Sc4C2SbP (space group P-6m2) by PET-OMat-S (machine-learned potential) => modulus of rigidity (Hill average) 52.12 GPa, Young's modulus E in the Hill approximation 133.4 GPa, C11 168.7 GPa, C12 81.76 GPa, C13 48.94 GPa, C33 212.1 GPa
As₂Ca₄Cs₄PSb (space group No. 107) by DFT-PBEsol => modulus of rigidity (Hill average) 10.33 GPa, Young's modulus E in the Hill approximation 26.54 GPa, frequency of the highest optical mode at Γ in the computed cell 246.2 1/cm, ΔH_mix relative to Cs₂Ca₂PAs (P4mm) and Cs₂Ca₂SbAs (P4mm) 2.025 meV per atom, ν (Hill average) 0.285, polycrystalline longitudinal sound velocity 3.031 km s⁻¹
Ga₂O₃S₃Si₂ (space group No. 1) by SevenNet-0 (machine-learned potential) => modulus of rigidity (Hill average) 19.21 GPa, Young's modulus E in the Hill approximation 50.35 GPa, ν (Hill average) 0.310, polycrystalline longitudinal sound velocity 4.632 km s⁻¹, transverse wave speed c_T in a polycrystalline solid 2.429 km s⁻¹, elastic Debye temperature θ_D 312.6 K
CdHgSeTe (space group No. 123) by PET-OMat-S (machine-learned potential) => modulus of rigidity (Hill average) 21.43 GPa, Young's modulus E in the Hill approximation 56.48 GPa, C11 82.20 GPa, C12 44.72 GPa, C13 33.44 GPa, C33 79.36 GPa
Al2TeS4 (space group C2/m), on the lattice of In2TeS4 by r2SCAN+D3(BJ) => modulus of rigidity (Hill average) 10.80 GPa, Young's modulus E in the Hill approximation 23.48 GPa, ν (Hill average) 0.087
Pt₅Ru (space group No. 65) by PET-OMat-S (machine-learned potential) => modulus of rigidity (Hill average) 78.25 GPa, Young's modulus E in the Hill approximation 211.7 GPa, ν (Hill average) 0.353, polycrystalline longitudinal sound velocity 4.202 km s⁻¹, transverse wave speed c_T in a polycrystalline solid 2.005 km s⁻¹, elastic Debye temperature θ_D 270.4 K
BiP₅ (space group No. 8) by rev-vdW-DF2 => modulus of rigidity (Hill average) 23.43 GPa, Young's modulus E in the Hill approximation 57.49 GPa, ν (Hill average) 0.227
As₈Ga₃In₅ (space group No. 12) by SevenNet-0 (machine-learned potential) => modulus of rigidity (Hill average) 26.08 GPa, Young's modulus E in the Hill approximation 68.99 GPa, ν (Hill average) 0.323, polycrystalline longitudinal sound velocity 3.909 km s⁻¹, transverse wave speed c_T in a polycrystalline solid 2.000 km s⁻¹, elastic Debye temperature θ_D 238.0 K
Mn2Pt3Ni3 (space group Cm) by PET-OMat-S (machine-learned potential) (remark: not the ground state) => modulus of rigidity (Hill average) 61.51 GPa, Young's modulus E in the Hill approximation 163.9 GPa, ν (Hill average) 0.332, polycrystalline longitudinal sound velocity 4.266 km s⁻¹, transverse wave speed c_T in a polycrystalline solid 2.139 km s⁻¹, elastic Debye temperature θ_D 300.4 K
AgCaITe (space group No. 166) by PET-OMat-S+D3(BJ) (machine-learned potential) => modulus of rigidity (Hill average) 10.66 GPa, Young's modulus E in the Hill approximation 27.98 GPa, C11 48.31 GPa, C12 22.29 GPa, C13 15.01 GPa, C33 30.95 GPa
ErI₆K₂Rb (space group No. 146) by SevenNet-l3i5 (machine-learned potential) => modulus of rigidity (Hill average) 1.89 GPa, Young's modulus E in the Hill approximation 5.13 GPa, C11 8.66 GPa, C12 5.43 GPa, C13 5.15 GPa, C33 6.98 GPa
RbTe (space group No. 55) by DFT-PBEsol => modulus of rigidity (Hill average) 9.55 GPa, Young's modulus E in the Hill approximation 23.73 GPa, ν (Hill average) 0.242, polycrystalline longitudinal sound velocity 2.454 km s⁻¹, transverse wave speed c_T in a polycrystalline solid 1.431 km s⁻¹
Br₆CdCsSc (space group No. 149) by MACE-MPA-0 (machine-learned potential) => modulus of rigidity (Hill average) 5.21 GPa, Young's modulus E in the Hill approximation 13.61 GPa, C11 23.45 GPa, C12 9.93 GPa, C13 7.40 GPa, C33 14.00 GPa
InGa4P5 (space group R3m) by PET-OMat-S (machine-learned potential) => modulus of rigidity (Hill average) 43.80 GPa, Young's modulus E in the Hill approximation 109.0 GPa, C11 134.6 GPa, C12 41.51 GPa, C13 34.39 GPa, C33 151.8 GPa
Au₃SnSr₄ (space group No. 25) by PET-OMat-S (machine-learned potential) => modulus of rigidity (Hill average) 15.60 GPa, Young's modulus E in the Hill approximation 40.46 GPa, ν (Hill average) 0.296, polycrystalline longitudinal sound velocity 2.781 km s⁻¹, transverse wave speed c_T in a polycrystalline solid 1.496 km s⁻¹, elastic Debye temperature θ_D 157.4 K
KInMo2O8 (space group P-3m1) by PET-MAD-S 1.6 (machine-learned potential) => modulus of rigidity (Hill average) 16.48 GPa, Young's modulus E in the Hill approximation 43.16 GPa, C11 84.64 GPa, C12 40.55 GPa, C13 19.07 GPa, C33 42.92 GPa